According to r2SCAN, Ni2BeSi2 (P-3m1) has a unit-cell volume of 56.05 Å³, a number of formula units Z of 1 and a volume per atom of 11.21 Å³.